| formula | symmetry | case | theory | result |
|---|---|---|---|---|
| Ag2NiZr | P4/nmm, tetragonal | - | r2SCAN | density 9.15 g/cm³; energy above competing phases 116 meV/atom; cohesive energy 4.13 eV/atom; states at Fermi level 0.69 per eV per atom |
| PbPtSe3 | Pnma | temperature: 600, bands: hse06, carriers: electrons, doping: 19 | r2SCAN's bands fitted to HSE06's (with spin-orbit coupling) | band gap of the bands used, in HSE06 with spin-orbit coupling 0.47 eV |
| interface between Cu(001) and Sr-ended orthorhombic perovskite-type SrHfO3(101) | - | - | r2SCAN+rVV10 with HSE06 band edges | electron barrier 2.38 eV |
| PuCe3Rb4S8 | R-3m, rhombohedral | - | r2SCAN+rVV10 | mean electron effective mass 19.00 m_e |